DFT-HSE06 run on PbSi5 (#11) finished: calculated energy gap = 0.32 eV